Calculated properties

At the r2SCAN+rVV10 level, Sn₄Sb₂AsSe [No. 42] shows a spectral reflectance R(λ) at 450 nm of 71 %, a spectral reflectance R(λ) at 550 nm of 69 %, a spectral reflectance R(λ) at 633 nm of 66 % and a spectral reflectance R(λ) at 650 nm of 66 %.

According to DFT-r2SCAN, TlRhPaS3 [Cmcm] has a spectral reflectance R(λ) at 450 nm of 32 %, a spectral reflectance R(λ) at 550 nm of 31 %, a spectral reflectance R(λ) at 633 nm of 33 % and a spectral reflectance R(λ) at 650 nm of 34 %.

According to DFT-r2SCAN, Sc₄GaC₂Bi [No. 187] has a spectral reflectance R(λ) at 450 nm of 41 %, a spectral reflectance R(λ) at 550 nm of 49 %, a spectral reflectance R(λ) at 633 nm of 51 % and a spectral reflectance R(λ) at 650 nm of 52 %.

According to r2SCAN+rVV10, Ba₂AgSb₃ [No. 69] has a spectral reflectance R(λ) at 450 nm of 44 %, a spectral reflectance R(λ) at 550 nm of 43 %, a spectral reflectance R(λ) at 633 nm of 43 % and a spectral reflectance R(λ) at 650 nm of 43 %.

At the DFT-r2SCAN level, Y₆BiSe₃S₂ [No. 12] shows a spectral reflectance R(λ) at 450 nm of 23 %, a spectral reflectance R(λ) at 550 nm of 27 %, a spectral reflectance R(λ) at 633 nm of 47 % and a spectral reflectance R(λ) at 650 nm of 51 %.

According to DFT-r2SCAN, VS [P-6m2] has a spectral reflectance R(λ) at 450 nm of 57 %, a spectral reflectance R(λ) at 550 nm of 49 %, a spectral reflectance R(λ) at 633 nm of 51 % and a spectral reflectance R(λ) at 650 nm of 51 %.

At the DFT-r2SCAN level, PtZn₃ [No. 59] shows a spectral reflectance R(λ) at 450 nm of 43 %, a spectral reflectance R(λ) at 550 nm of 67 %, a spectral reflectance R(λ) at 633 nm of 73 % and a spectral reflectance R(λ) at 650 nm of 74 %.

According to r2SCAN+rVV10, SeBr2 [Fd-3m] has a spectral reflectance R(λ) at 450 nm of 21 %, a spectral reflectance R(λ) at 550 nm of 34 %, a spectral reflectance R(λ) at 633 nm of 41 % and a spectral reflectance R(λ) at 650 nm of 39 %.

According to r2SCAN+rVV10, La₄YTe₅ [No. 139] has a spectral reflectance R(λ) at 450 nm of 13 %, a spectral reflectance R(λ) at 550 nm of 19 %, a spectral reflectance R(λ) at 633 nm of 26 % and a spectral reflectance R(λ) at 650 nm of 27 %.

According to DFT-r2SCAN, HoZnSn₂ [No. 129] has a spectral reflectance R(λ) at 450 nm of 60 %, a spectral reflectance R(λ) at 550 nm of 56 %, a spectral reflectance R(λ) at 633 nm of 54 % and a spectral reflectance R(λ) at 650 nm of 54 %.

According to DFT-r2SCAN, Mg₅Pd₄Zn₄ [No. 87] has a spectral reflectance R(λ) at 450 nm of 69 %, a spectral reflectance R(λ) at 550 nm of 69 %, a spectral reflectance R(λ) at 633 nm of 78 % and a spectral reflectance R(λ) at 650 nm of 79 %.

At the DFT-r2SCAN level, Nb3Ni [Cmmm] shows a spectral reflectance R(λ) at 450 nm of 54 %, a spectral reflectance R(λ) at 550 nm of 63 %, a spectral reflectance R(λ) at 633 nm of 70 % and a spectral reflectance R(λ) at 650 nm of 71 %.

At the DFT-r2SCAN level, LaIr4In6 [I-42m] shows a spectral reflectance R(λ) at 450 nm of 40 %, a spectral reflectance R(λ) at 550 nm of 44 %, a spectral reflectance R(λ) at 633 nm of 47 % and a spectral reflectance R(λ) at 650 nm of 47 %.

At the DFT-r2SCAN level, WPt₂Ag [No. 123] shows a spectral reflectance R(λ) at 450 nm of 57 %, a spectral reflectance R(λ) at 550 nm of 58 %, a spectral reflectance R(λ) at 633 nm of 64 % and a spectral reflectance R(λ) at 650 nm of 65 %.

At the DFT-r2SCAN level, CaNbN₂ [No. 166] shows a spectral reflectance R(λ) at 450 nm of 35 %, a spectral reflectance R(λ) at 550 nm of 28 %, a spectral reflectance R(λ) at 633 nm of 20 % and a spectral reflectance R(λ) at 650 nm of 19 %.

At the DFT-r2SCAN level, BaRh₂GeAs [No. 107] shows a spectral reflectance R(λ) at 450 nm of 38 %, a spectral reflectance R(λ) at 550 nm of 42 %, a spectral reflectance R(λ) at 633 nm of 49 % and a spectral reflectance R(λ) at 650 nm of 49 %.

At the DFT-r2SCAN level, BaCaNi3Ge2 [Pmma] shows a spectral reflectance R(λ) at 450 nm of 46 %, a spectral reflectance R(λ) at 550 nm of 50 %, a spectral reflectance R(λ) at 633 nm of 50 % and a spectral reflectance R(λ) at 650 nm of 52 %.

According to DFT-r2SCAN, CoNi₂Rh [No. 119] has a spectral reflectance R(λ) at 450 nm of 68 %, a spectral reflectance R(λ) at 550 nm of 68 %, a spectral reflectance R(λ) at 633 nm of 69 % and a spectral reflectance R(λ) at 650 nm of 69 %.

According to DFT-r2SCAN, Pd4P [I41/a] has a spectral reflectance R(λ) at 450 nm of 50 %, a spectral reflectance R(λ) at 550 nm of 52 %, a spectral reflectance R(λ) at 633 nm of 62 % and a spectral reflectance R(λ) at 650 nm of 62 %.

According to DFT-r2SCAN, Hf8C3P2N3 [P-3m1] has a spectral reflectance R(λ) at 450 nm of 40 %, a spectral reflectance R(λ) at 550 nm of 59 %, a spectral reflectance R(λ) at 633 nm of 63 % and a spectral reflectance R(λ) at 650 nm of 62 %.

According to DFT-r2SCAN, LaPdPt₂ [No. 166] has a spectral reflectance R(λ) at 450 nm of 54 %, a spectral reflectance R(λ) at 550 nm of 58 %, a spectral reflectance R(λ) at 633 nm of 60 % and a spectral reflectance R(λ) at 650 nm of 60 %.

According to DFT-r2SCAN, Ba2Sr3Ga5Sn [P-6m2] has a spectral reflectance R(λ) at 450 nm of 47 %, a spectral reflectance R(λ) at 550 nm of 55 %, a spectral reflectance R(λ) at 633 nm of 49 % and a spectral reflectance R(λ) at 650 nm of 50 %.

At the DFT-r2SCAN level, TaNi₆Zn₅ [No. 65] shows a spectral reflectance R(λ) at 450 nm of 55 %, a spectral reflectance R(λ) at 550 nm of 61 %, a spectral reflectance R(λ) at 633 nm of 62 % and a spectral reflectance R(λ) at 650 nm of 62 %.

At the DFT-r2SCAN level, MgNiIrSn [I-4m2] shows a spectral reflectance R(λ) at 450 nm of 47 %, a spectral reflectance R(λ) at 550 nm of 51 %, a spectral reflectance R(λ) at 633 nm of 55 % and a spectral reflectance R(λ) at 650 nm of 55 %.

At the DFT-r2SCAN level, BaPtAl₄Ge₂ [No. 166] shows a spectral reflectance R(λ) at 450 nm of 44 %, a spectral reflectance R(λ) at 550 nm of 48 %, a spectral reflectance R(λ) at 633 nm of 46 % and a spectral reflectance R(λ) at 650 nm of 44 %.

At the DFT-r2SCAN level, YCu2In [P63/mmc] shows a spectral reflectance R(λ) at 450 nm of 45 %, a spectral reflectance R(λ) at 550 nm of 43 %, a spectral reflectance R(λ) at 633 nm of 38 % and a spectral reflectance R(λ) at 650 nm of 37 %.

At the DFT-r2SCAN level, Zn₅Ga₆ [No. 12] shows a spectral reflectance R(λ) at 450 nm of 80 %, a spectral reflectance R(λ) at 550 nm of 79 %, a spectral reflectance R(λ) at 633 nm of 77 % and a spectral reflectance R(λ) at 650 nm of 77 %.

According to r2SCAN+rVV10, Ba2Ag2Br [R-3m] has a spectral reflectance R(λ) at 450 nm of 35 %, a spectral reflectance R(λ) at 550 nm of 46 %, a spectral reflectance R(λ) at 633 nm of 49 % and a spectral reflectance R(λ) at 650 nm of 49 %.

According to DFT-r2SCAN, VB [No. 62] has a spectral reflectance R(λ) at 450 nm of 51 %, a spectral reflectance R(λ) at 550 nm of 52 %, a spectral reflectance R(λ) at 633 nm of 53 % and a spectral reflectance R(λ) at 650 nm of 53 %.

At the DFT-r2SCAN level, La3Zn4Ge2 [C2/m] shows a spectral reflectance R(λ) at 450 nm of 44 %, a spectral reflectance R(λ) at 550 nm of 50 %, a spectral reflectance R(λ) at 633 nm of 50 % and a spectral reflectance R(λ) at 650 nm of 51 %.

According to DFT-r2SCAN, CaLa2Pd4As4 [Pmmm] has a spectral reflectance R(λ) at 450 nm of 44 %, a spectral reflectance R(λ) at 550 nm of 40 %, a spectral reflectance R(λ) at 633 nm of 40 % and a spectral reflectance R(λ) at 650 nm of 41 %.

According to DFT-r2SCAN, SrMg₄Pd [No. 51] has a spectral reflectance R(λ) at 450 nm of 71 %, a spectral reflectance R(λ) at 550 nm of 69 %, a spectral reflectance R(λ) at 633 nm of 66 % and a spectral reflectance R(λ) at 650 nm of 66 %.